orthorhombic barium magnesium oxide (BaMg$_{2}$O$_{3}$) in Immm / r²SCAN, averaged at 300 K, over all directions / average hole effective mass: 1.16 mₑ